Compound; Symmetry; Method; Result
monoclinic Sc3CS2; C2/m; DFT-r2SCAN; "energy above hull 0.0 meV/atom; cohesive energy 6.04 eV/atom; states at Fermi level 0.31 per eV per atom; unenhanced Sommerfeld coefficient 4.32 mJ/(mol K²); density 3.64 g/cm³"
monoclinic BaSr7Cu4Co4O24; Cm; r2SCAN+U; "energy above hull 118 meV/atom; states at Fermi level 0.47 per eV per atom; unenhanced Sommerfeld coefficient 44.0 mJ/(mol K²); density 5.93 g/cm³"
Ta2OsB2; P4/mnc; DFT-r2SCAN; "energy above hull 11 meV/atom; cohesive energy 7.99 eV/atom; states at Fermi level 0.38 per eV per atom; unenhanced Sommerfeld coefficient 4.50 mJ/(mol K²); density 16.07 g/cm³; formation energy with spin-orbit coupling -0.715 eV/atom"
tetragonal LaPdPtGe2; P4/nmm; DFT-r2SCAN; "energy above hull 0.0 meV/atom; cohesive energy 5.29 eV/atom; states at Fermi level 0.50 per eV per atom; unenhanced Sommerfeld coefficient 5.90 mJ/(mol K²); density 9.99 g/cm³; formation energy with spin-orbit coupling -0.986 eV/atom"
cubic YSc6Se8; Fm-3m; DFT-r2SCAN; "energy above hull 24 meV/atom; cohesive energy 5.15 eV/atom; states at Fermi level 0.45 per eV per atom; unenhanced Sommerfeld coefficient 15.9 mJ/(mol K²); density 5.03 g/cm³"
orthorhombic TiInBi; Fddd; DFT-r2SCAN; "energy above hull 91 meV/atom; cohesive energy 3.25 eV/atom; states at Fermi level 0.67 per eV per atom; unenhanced Sommerfeld coefficient 4.74 mJ/(mol K²); density 8.64 g/cm³; formation energy with spin-orbit coupling -0.102 eV/atom"
La7Rh3; P63mc; DFT-r2SCAN; "energy above hull 0.0 meV/atom; cohesive energy 4.96 eV/atom; states at Fermi level 1.04 per eV per atom; unenhanced Sommerfeld coefficient 24.6 mJ/(mol K²); density 7.24 g/cm³"
rhombohedral Li8Hg3; R-3m; DFT-r2SCAN; "energy above hull 4 meV/atom; cohesive energy 1.57 eV/atom; states at Fermi level 0.36 per eV per atom; unenhanced Sommerfeld coefficient 9.5 mJ/(mol K²); density 5.77 g/cm³; formation energy with spin-orbit coupling -0.329 eV/atom"